Computed values

crystal, space group, theory, result
Y6As5, C2/m, r2SCAN+rVV10, elastic constant (C11) 136 GPa; elastic constant (C12) 34.8 GPa; elastic constant (C13) 47.4 GPa; elastic constant (C22) 136 GPa; elastic constant (C23) 46.8 GPa; elastic constant (C33) 126 GPa
monoclinic Nb4Bi5AgO18, Cm, r2SCAN, elastic constant (C46) -2.5 GPa
triclinic Cu3Na2Ge4O12, P-1, r2SCAN, elastic constant (C45) 9.2 GPa; elastic constant (C46) -2.2 GPa; elastic constant (C56) -8.7 GPa
C6H14ClGdN10O7, P-1, r2SCAN+rVV10, elastic constant (C24) -5.9 GPa; elastic constant (C25) -2.3 GPa; elastic constant (C26) 6.0 GPa; elastic constant (C34) -9.0 GPa; elastic constant (C35) -3.2 GPa; elastic constant (C36) 4.3 GPa
MgCoP4O12, C2/c, r2SCAN+U, elastic constant (C46) -4.9 GPa
orthorhombic AlTiGe, Cmcm, r2SCAN, elastic constant (C11) 212 GPa; elastic constant (C12) 60.9 GPa; elastic constant (C13) 117 GPa; elastic constant (C22) 202 GPa; elastic constant (C23) 34.7 GPa; elastic constant (C33) 242 GPa
monoclinic V4FeNiO12, C2, r2SCAN+U, elastic constant (C11) 116 GPa; elastic constant (C12) 50.9 GPa; elastic constant (C13) 48.0 GPa; elastic constant (C22) 93.2 GPa; elastic constant (C23) 40.6 GPa; elastic constant (C33) 119 GPa
monoclinic SnAl2Ag2S6, C2/m, r2SCAN, elastic constant (C44) 1.1 GPa; elastic constant (C55) 4.8 GPa; elastic constant (C66) 40.3 GPa; elastic constant (C15) 2.1 GPa; elastic constant (C25) 7.3 GPa; elastic constant (C35) 24.5 GPa
monoclinic BaMoO6Se, P21/c, r2SCAN, elastic constant (C11) 90.7 GPa; elastic constant (C12) 45.8 GPa; elastic constant (C13) 32.7 GPa; elastic constant (C22) 113 GPa; elastic constant (C23) 43.8 GPa; elastic constant (C33) 81.7 GPa
monoclinic MgCl2O8, P21/c, r2SCAN, elastic constant (C11) 62.7 GPa; elastic constant (C12) 28.1 GPa; elastic constant (C13) 12.7 GPa; elastic constant (C22) 89.6 GPa; elastic constant (C23) 31.0 GPa; elastic constant (C33) 44.8 GPa
C15 Ir2Eu, -, r2SCAN, elastic constant (C11) 260 GPa; elastic constant (C12) 145 GPa; elastic constant (C44) 76.3 GPa
Ba2YAlTe5, Cmc21, r2SCAN+rVV10, elastic constant (C44) 11.5 GPa; elastic constant (C55) 31.2 GPa; elastic constant (C66) 20.7 GPa
orthorhombic Re2Lu5C7, Cmmm, r2SCAN, elastic constant (C11) 454 GPa; elastic constant (C12) 90.7 GPa; elastic constant (C13) 58.1 GPa; elastic constant (C22) 340 GPa; elastic constant (C23) 100 GPa; elastic constant (C33) 322 GPa
orthorhombic PdNiY2, Pmc21, r2SCAN, elastic constant (C44) 28.5 GPa; elastic constant (C55) 31.0 GPa; elastic constant (C66) 37.7 GPa
Sc2MgTiO, P4/mmm, r2SCAN, elastic constant (C11) 175 GPa; elastic constant (C12) 56.1 GPa; elastic constant (C13) 66.9 GPa; elastic constant (C33) 135 GPa; elastic constant (C44) 72.6 GPa; elastic constant (C66) 78.8 GPa
monoclinic SmK2P2S7, C2, r2SCAN+rVV10, elastic constant (C11) 61.1 GPa; elastic constant (C12) 12.7 GPa; elastic constant (C13) 7.0 GPa; elastic constant (C22) 52.5 GPa; elastic constant (C23) 8.7 GPa; elastic constant (C33) 29.5 GPa